(SiO2)0.758(B2O3)0.174(Al2O3)0.068 glass
functional: r2SCAN+rVV10
remark: a learned potential made the glass; the cells have voids
harmonic c_V at 100 K: 0.280 J/(g K)
harmonic c_V at 150 K: 0.432 J/(g K)
harmonic c_V at 200 K: 0.563 J/(g K)
harmonic c_V at 250 K: 0.676 J/(g K)
harmonic c_V at 300 K: 0.772 J/(g K)
harmonic c_V at 400 K: 0.922 J/(g K)

Tm-Pt compound TmPt2 [Fd-3m]
functional: r2SCAN
shear modulus: 82.3 GPa
Young's modulus: 215 GPa
Poisson ratio: 0.31
density: 17 g/cm3
bulk modulus: 187 GPa
elastic anisotropy (universal index): 0.33

YPdAuIn [F-43m]
functional: r2SCAN
Y 4d PDOS per atom integrated over occupied states: 2.1
occupied Y 4d band centre relative to E_F: -2.89 eV
Pd 4d PDOS per atom integrated over occupied states: 9.4
occupied Pd 4d band centre relative to E_F: -2.92 eV
Au 5d PDOS per atom integrated over occupied states: 9.6
occupied Au 5d band centre relative to E_F: -5.08 eV

La2MgCd [P4/mmm]
functional: HSE06
lowest ω_opt(Γ) (< 0 if imaginary): 80.52 cm⁻¹

Mo4N2H [P-3m1], spin-orbit: if heavy
functional: r2SCAN with the coupling to phonons
Sommerfeld coefficient γ (r2SCAN, SOC-corrected where applicable): 7.60 mJ/(mol K²)

Ba-Au-Zn-Al compound BaAu2ZnAl [I-4m2]
functional: r2SCAN
DOS at the Fermi level (SOC included): 0.45 per eV per atom

10.6BaO·42.3Bi2O3·47.1SiO2 glass
functional: r2SCAN+rVV10
remark: a learned potential made the glass
harmonic c_V at 500 K: 0.340 J/(g K)
harmonic c_V at 600 K: 0.352 J/(g K)

strontium tin silicide Sr4SnSi3 [Pmm2]
functional: r2SCAN
volume per atom: 29.5 A^3/atom

YHfRh [Imma]
functional: r2SCAN
plasma frequency: 3.45 eV
rms Fermi velocity ⟨v_F²⟩^(1/2): 3.50 ×10⁵ m/s
ρ_0 × λ: 15.3 ×10⁻¹⁶ Ω m²
minimum plasma energy ħω_p: 3.19 eV
highest plasma frequency ω_p in any direction: 3.59 eV
product of resistivity and electron mean free path along the most favourable axis: 14.4 ×10⁻¹⁶ Ω m²

lithium barium neptunium oxide LiBa2NpO6 [C2/m]
functional: r2SCAN
volume per atom: 14.7 A^3/atom

Ba3NaO20Si6Y3 [Ama2]
functional: r2SCAN with spin–orbit coupling
spin-orbit-induced spin splitting in the valence band: 1 meV
energy separation of the spin-split conduction bands: 0.00 meV

gallium aluminum nitride GaAl3N4 [Cm], holes
functional: PBEsol on HSE06 bands with spin–orbit coupling
carrier drift mobility (300 K): 65 cm²/(V s)
density-of-states-weighted mobility at 300 K: 160 cm²/(V s)
diffusion coefficient D at 300 K: 1.7 cm²/s
τ_m(300 K): 45 fs
percentage of resistivity due to acoustic-phonon scattering, rounded to the nearest 5 percent: 40
conductivity effective mass at 300 K: 1.2 m_0

In4S3 [Pnnm], at 300 K
functional: r2SCAN+rVV10
frequency below which phonons contribute 50% of κ_L in 100 nm grains: 40 cm⁻¹
frequency below which phonons contribute 90% of κ_L in 100 nm grains: 103 cm⁻¹

lithium niobium oxide LiNbO2 [P63/mmc]
functional: r2SCAN
(s11 + s12) at T = 0 K: 1.83 1/TPa
S13 at 0 K: -0.27 1/TPa
S33 at 0 K: 4.04 1/TPa

Y-Ni-In compound Y6NiIn2 [P-62m]
functional: r2SCAN
electric field gradient V_zz at Ni: 8.14 ×10²¹ V/m²
quadrupole asymmetry parameter for nickel: 0.00
Ni NQCC (absolute value): 31.9 MHz
highest ν_NQR(Ni): 15.9 MHz
electric field gradient V_zz at In: 17.7 ×10²¹ V/m²
quadrupole asymmetry parameter for indium: 0.00

low-temperature H4Mg2Ni
functional: r2SCAN with spin–orbit coupling
undoped electrical conductivity over relaxation time at 900 K: 0.00016 ×10¹⁸ per Ω m s